{"formula": "orthorhombic C19H20O", "sg": "Cmc2_1, no. 36", "case": "H vacancy, 8b lattice site, (x, y, z) = (0.09, 0.03, 0.13), host decomposition phases as chemical reservoirs", "xc": "r²SCAN+rVV10 with HSE06 band edges", "E_form (EF at midgap) [eV]": 1.44}
{"formula": "Fe4O3F5", "sg": "Cmcm", "xc": "r²SCAN+U", "D_calc [g cm⁻³]": 4.50, "energy relative to competing phases [meV atom⁻¹]": 38}
{"formula": "Cs2NaVClF5", "sg": "I4mm", "xc": "HSE", "computed E_gap [eV]": 3.65}
{"formula": "hexagonal Y4SnGeN2", "sg": "P-6m2, no. 187", "case": "neutral Sn vacancy, μ_Sn at the Sn-rich limit", "xc": "r²SCAN", "remark": "Another defect let the crystal relax to a form that is 4 meV per atom lower, so the crystal may be unstable, though in a metal so small a gain may come from the sampling of k-points", "E_f (unrelaxed) [eV]": 2.56}